crystal, space group, functional, result
BeB2O4, Pna21, r2SCAN, cell volume (28 atoms) 196.3 Å³; volume per atom 7.010 Å³
Ga4NP2As, I-42m, vdW-DF-cx, cell volume 290.2 Å³; number of formula units Z 2
Ba2ZrHfO6, P4/mmm, SevenNet-0+D3(BJ) (machine-learned potential), cell volume 148.8 Å³; number of atoms in the cell 10; volume per atom 14.88 Å³
BeZnS2, Pmn21, SG4, cell volume 131.6 Å³; number of atoms in the cell 8; volume per atom 16.45 Å³
Zn4Te3Se, P-43m, PET-OMAD-S (machine-learned potential), cell volume 212.5 Å³; number of atoms in the cell 8
BaLi2, P6/mmm, PBEsol, cell volume 109.0 Å³; number of atoms in the cell 3
rutile-type WO2, -, PBEsol, cell volume (Z = 2) 65.44 Å³
K2Co(SeO4)2·2H2O, P-1, r2SCAN+U, cell volume 237.7 Å³; number of atoms in the cell 19; volume per atom 12.51 Å³
CsRbCaFeH6, P3m1, r2SCAN, cell volume (10 atoms) 185.4 Å³
InSn, P4/mmm, PBEsol, cell volume 52.22 Å³; number of atoms in the cell 2
GeWO5, Amm2, MACE-MPA-0 (machine-learned potential), cell volume (14 atoms) 183.6 Å³
SrCa3Mn8O16, Pm, HSEsol, cell volume 298.5 Å³; number of formula units Z 1
WIn2SbO8, Cmmm, PET-MAD-S 1.6 (machine-learned potential), cell volume 295.4 Å³; number of atoms in the cell 24
BiTe2Cl4, P-1, HSE06+D3, cell volume (14 atoms) 478.2 Å³; volume per atom 34.16 Å³
α-GdC2, -, PBEsol, cell volume 83.76 Å³; number of atoms in the cell 6
TiOSe, R-3m, r2SCAN, "cell volume (hexagonal axes, Z = 6) 288.5 Å³; volume per atom 16.03 Å³"
chalcopyrite AgAlS2, I-42d, PBEsol, cell volume (16 atoms) 330.8 Å³
Sr2La2PtZnPb2, P-4m2, r2SCAN, cell volume 239.3 Å³; number of atoms in the cell 8
LaInSi2, P-3m1, HSE06, cell volume (8 atoms) 188.5 Å³; volume per atom 23.56 Å³
HfZrTi2N4, Pmm2, PET-MAD-S 1.6 (machine-learned potential), cell volume (8 atoms) 85.33 Å³; volume per atom 10.67 Å³
Na2SrBr4, C2/m, PBEsol+D3, cell volume 427.0 Å³; number of atoms in the cell 14
C12H5Cl5, P-1, r2SCAN+rVV10, cell volume (44 atoms) 607.6 Å³; volume per atom 13.81 Å³
Zr2GeSiO8, Cmm2, PBE, cell volume (24 atoms) 264.5 Å³
α-Ta, -, SevenNet-0 (machine-learned potential), cell volume (2 atoms) 36.61 Å³